DFT results

With DFT-r2SCAN, we obtain for Pr2Pt4Al3 (Cmce) a spread of the superconducting gap over the Fermi surface in r2SCAN of 43 %, a coherence length without defects in r2SCAN of 211 nm, a London penetration depth without defects in r2SCAN of 87 nm, a product of λ and the phonons' mean square energy in r2SCAN of 125 meV² and a logarithmic mean energy of the phonons that couple in r2SCAN of 10.0 meV.

Calculations on TaNbB3 (Cmcm) with DFT-r2SCAN yield a spread of the superconducting gap over the Fermi surface in r2SCAN of 56 %, a coherence length without defects in r2SCAN of 555 nm, a London penetration depth without defects in r2SCAN of 41 nm, a product of λ and the phonons' mean square energy in r2SCAN of 916 meV² and a logarithmic mean energy of the phonons that couple of 33.0 meV.